When LaSc₂Co (P4/mmm) is calculated with r2SCAN, the real part of the dielectric function at 633 nm is -3.5 and the imaginary permittivity ε″ at 633 nm is 20.
We ran r2SCAN on Co₂PdPt₉ (P4/mmm) and found that its saturation magnetization is 0.46 T and its spin polarization P at the Fermi energy is -12 %.
We ran r2SCAN on Ca₁₂PdZn₆ (Im3̄) and found that its electric field gradient Vzz at Ca is 1.23 ×10²¹ V/m², its ηQ(Ca) is 0.73, its absolute value of eQV_zz/h at the calcium nucleus is 1.22 MHz, its frequency of the uppermost Ca NQR line is 0.246 MHz, its electric field gradient Vzz at Pd is 0.00 ×10²¹ V/m² and its electric field gradient Vzz at Zn is 3.13 ×10²¹ V/m².
When Ca₅MgTe₆ (C2/m) is calculated with SevenNet-l3i5 (machine-learned potential), the polycrystalline shear modulus in the Voigt-Reuss-Hill approximation is 18.43 GPa, the Hill-averaged Young's modulus is 47.19 GPa, the Γ-point frequency of the computational cell's topmost phonon branch is 203.4 cm⁻¹, the VRH Poisson's ratio is 0.280, the speed of sound (longitudinal, polycrystalline) is 3.742 km/s and the shear sound speed (polycrystalline) is 2.069 km/s.
When BaAuTeF (P4/nmm) is calculated with HSE06 + spin-orbit coupling, the equilibrium electron-hole pair density of the undoped crystal at 900 K is 1.7e+16 cm^-3.
We ran r²SCAN+rVV10 on Pt₂Te₄Cl (R3̄m) and found that its Pt 5d contribution to N(EF) in states per eV per Pt atom is 0.078, its Te 5s contribution to N(EF) in states per eV per Te atom is 0.009, its Te 5p contribution to N(EF) in states per eV per Te atom is 0.31 and its Cl 3p contribution to N(EF) in states per eV per Cl atom is 0.19.
Measurements on AlN (P63mc) find a shear modulus of 126 GPa (ceramic, hot-pressed), a Young's modulus of 340 GPa, a Poisson's ratio of 0.25 (ceramic, hot-pressed), a C11 of 390 GPa (wurtzite), a C12 of 149 GPa and a C13 of 100 GPa (wurtzite, 300 K). We ran LDA on wurtzite aluminium nitride and found that its aggregate shear modulus is 124 GPa, its isotropic Young's modulus is 312 GPa, its Poisson's ratio (polycrystalline average) is 0.254, its elastic tensor component C11 is 397 GPa, its elastic tensor component C12 is 144 GPa and its elastic tensor component C13 is 112 GPa.
We ran r2SCAN on Sc₂HfPd₃Ge₃ (Amm2) and found that its elastic stiffness C11 is 189 GPa, its elastic stiffness C12 is 126 GPa, its elastic stiffness C13 is 119 GPa, its elastic stiffness C22 is 200 GPa, its elastic stiffness C23 is 93.9 GPa and its elastic stiffness C33 is 208 GPa.
We ran r²SCAN+rVV10 on a substitutional Au impurity at the Pt site (Au_{Pt}) (site 1 of 4) in CoPt₄Ni₃Si₈ (Pm) (1 of 8 replaced) and found that its density of states N(E) averaged over approximately EF ± 0.4 eV is 0.252 states/eV per atom.
When Hf₂In₅ (P4/mbm) is calculated with r2SCAN, the electric field gradient Vzz at Hf is -16.8 ×10²¹ V/m², the ηQ(Hf) is 0.51, the absolute value of eQV_zz/h at the hafnium nucleus is 1366 MHz and the frequency of the uppermost Hf NQR line is 285 MHz.
When Au₃In₂Si (Cmcm) is calculated with r2SCAN, the interband part of Im ε(ω) at a photon energy of 3 eV is 8.7 and the interband part of Im ε(ω) at a photon energy of 5 eV is 4.2.
When Ti₂MnGa (F4̄3m) (double counting: fixed, bands: pbesol, kelvin: 600) is calculated with PBEsol+DMFT at 600 K with a fixed double counting, paramagnetic, the DMFT spectral gap in the paramagnetic state is 0.0 eV, the DMFT persistent local moment is 1.09 μ_B and the instantaneous local moment (DFT+DMFT) is 2.48 μ_B.